Calculated properties

Calculations on Ag₂AlLa (space group R3̄m, no. 166) with PET-OMAD-S (machine-learned potential) yield a wavenumber of the lowest-lying optical phonon at the Brillouin zone centre (negative if imaginary) of 41.28 cm^-1.

Calculations on Mg2CdZnTe4 (space group Cm) (+0.75% uniaxial strain along [010]) with r2SCAN meta-GGA yield a wavenumber of the lowest-lying optical phonon at the Brillouin zone centre (negative if imaginary) of 36.22 cm^-1, an average high-frequency dielectric constant of 6.121 and an isotropically averaged refractive index n(λ → ∞) of 2.474.

With r2SCAN meta-GGA, we obtain for BaBiFMg (space group P4/nmm, no. 129) (ε_biax = +1% in the (001) plane) a wavenumber of the lowest-lying optical phonon at the Brillouin zone centre (negative if imaginary) of 56.15 cm^-1, an average high-frequency dielectric constant of 7.202 and an isotropically averaged refractive index n(λ → ∞) of 2.684.

Calculations on Bi₂CsRbS₄ (space group C2, no. 5) with PET-OMat-S (machine-learned potential) yield a wavenumber of the lowest-lying optical phonon at the Brillouin zone centre (negative if imaginary) of 35.67 cm^-1.